According to r2SCAN+U, La2MgCrO6 (P-1) has a Neel temperature of 12 K, a T_ord (mean field) of 15 K, an asymptotic Curie temperature of -10 K, a spin-wave bandwidth of 4.6 meV, a spin-wave velocity v_sw (maximum) of 2.2 km/s and a spin-wave velocity along the slowest direction of 1.2 km/s. At the r2SCAN level, V3MoCr2 (P4/mmm) shows a Neel temperature of 851 K, a T_ord (mean field) of 1380 K, an asymptotic Curie temperature of -2190 K, a spin-wave bandwidth of 656 meV and a spin-wave velocity v_sw (maximum) of 120 km/s. At the r2SCAN+U level, Bi2CoTiO6 (R3) shows a Neel temperature of 4.4 K, a T_ord (mean field) of 5.3 K, an asymptotic Curie temperature of 0.42 K, a spin-wave bandwidth of 1.2 meV, a spin-wave velocity v_sw (maximum) of 0.43 km/s and a spin-wave velocity along the slowest direction of 0.30 km/s. At the r2SCAN level, Fr4CuSi2O7 (P-1) shows a Neel temperature of 1.1 K, a T_ord (mean field) of 2.0 K, an asymptotic Curie temperature of -2.2 K, a spin-wave bandwidth of 1.2 meV, a spin-wave velocity v_sw (maximum) of 1.2 km/s and a spin-wave velocity along the slowest direction of 0.20 km/s.